{"formula": "AgScY4", "sg": "P4/mmm", "xc": "r2SCAN meta-GGA", "energy above hull [meV/atom]": 55, "cohesive energy [eV/atom]": 3.95, "states at Fermi level [per eV per atom]": 0.99, "unenhanced Sommerfeld coefficient [mJ/(mol K²)]": 14.04, "density [g/cm³]": 4.87}
{"formula": "Zr7In3", "sg": "C2/m", "xc": "r2SCAN meta-GGA", "energy above hull [meV/atom]": 42, "cohesive energy [eV/atom]": 4.99, "states at Fermi level [per eV per atom]": 1.03, "unenhanced Sommerfeld coefficient [mJ/(mol K²)]": 24.3, "density [g/cm³]": 7.30}